Simulation summary

SbSeCl (space group P63mc) by PET-OMat-S+D3(BJ) (machine-learned potential) => volume of the conventional unit cell 167.5 Å³, number of atoms in the cell 6, volume per atom 27.92 Å³
trigonal In5N6Y (space group P-3m1, trigonal) by PET-OMat-S+D3(BJ) (machine-learned potential) => volume of the conventional unit cell (Z = 1) 156.3 Å³
laurite (RuS2) by revPBE+D3 => volume of the conventional unit cell (Z = 4) 172.8 Å³, volume per atom 14.40 Å³
trigonal MnO6SrW (space group P312, trigonal) by DFT-r2SCAN => volume of the conventional unit cell (Z = 1) 119.6 Å³